Computed values

When orthorhombic LaAsTe(100) covered by cubic NaBr(100), fit 2 is calculated with r2SCAN+rVV10 with HSE06 band edges, the valence-band offset (NaBr minus LaAsTe) is -2.99 eV and the conduction-band offset (NaBr minus LaAsTe) is 1.89 eV.

We ran r2SCAN+rVV10 on Pd4SnTe5 in C2/m and found that its worst-axis resistivity scaling figure of merit ρ0 × λ is 38.4 ×10⁻¹⁶ Ω m².

When a Bi dopant on a Te site in stannite Cu2ZnSiTe4 (1/16 substitution) is calculated with AM05, the theoretical E_gap (HOMO-LUMO) is 0.000 eV.

When Nb4CoAs in P4/mcc is calculated with r²SCAN, the Nb-4d N(EF) per eV per Nb atom is 0.59, the Co-3d N(EF) per eV per Co atom is 0.46, the As-4s N(EF) per eV per As atom is 0.018 and the As-4p N(EF) per eV per As atom is 0.044.

When TaS5 in P21/m is calculated with r2SCAN+rVV10, the imaginary part of the interband dielectric function at 3 eV is 4.8 and the imaginary part of the interband dielectric function at 5 eV is 6.5.

When CsTlSe2 in C2/c is calculated with r²SCAN, the magnetic moment per atom is 0.00 μB per atom.

When Hg3PI3 in Pm is calculated with mTASK, the theoretical min. direct gap is 1.625 eV.

When MgMnV(PO4)2F2 in P-1 (at 300 K) is calculated with r2SCAN+U, the 50% thermal conductivity accumulation frequency at 100 nm grain size is 105 1/cm and the 90% thermal conductivity accumulation frequency at 100 nm grain size is 287 1/cm.